First-principles data

formula & symmetry & theory & result \\
\hline
Cu$_2$SiSeS$_2$ & Imm2, No. 44 & r2SCAN & elastic stiffness constant C$_{11}$ 137 GPa; elastic stiffness constant C$_{12}$ 40.8 GPa; elastic stiffness constant C$_{13}$ 68.4 GPa; elastic stiffness constant C$_{22}$ 145 GPa; elastic stiffness constant C$_{23}$ 63.2 GPa; elastic stiffness constant C$_{33}$ 112 GPa \\
Sn$_7$Ba$_2$ & R$\bar{3}$m, No. 166 & r2SCAN & reflectivity (450 nm) 67 %; reflectivity (550 nm) 72 %; reflectivity (633 nm) 75 %; reflectivity (650 nm) 76 % \\